DFT (PBE) gives the neutral point defect Ni_i in Ni (relative to the pure elements, supercell of 27 atoms) a ΔE_f of 5.58 eV.
DFT (PBE) gives LaHTe (P-6m2, #187) a net spin moment of 0.00 μB/atom.
DFT (PBE) predicts that VTlI3 (P6_3/mmc, #194) has a mass per unit volume of 5.74 g cm⁻³, a decomposition energy (negative if stable) of 54 meV atom⁻¹ and a cohesion energy of 2.78 eV per atom.
r2SCAN meta-GGA gives Rh3ZrB (Pm-3m, #221) a mass per unit volume of 9.81 g cm⁻³ and a D(E_F) of 0.017 per eV per atom.
r2SCAN+rVV10 gives cubic perovskite NbBaO3 a formation energy per atom of -3.19 eV per atom.
r2SCAN meta-GGA gives Pd3Cu3Al2 (Pn-3m) a formation energy per atom of -0.51 eV per atom.
r2SCAN meta-GGA gives GdPd2Cu3 (Imm2) (remark: the magnetic order is undecided) a net spin moment of 0.00 μB/atom.
r2SCAN+D4 predicts that WMoO6 (Pm) has an electron DOS mass of 2.13 m_0, a smallest splitting between the lowest and next conduction bands near the conduction band minimum of 0.34 eV, a smallest principal value of the conduction-band effective mass tensor of 0.48 m_0, a CB to CB+1 separation ΔE at the CBM k-point of 0.35 eV, a hole DOS mass of 4.34 m_0 and a minimum energy spacing between the highest and second-highest valence bands near the band edge of 0.02 eV.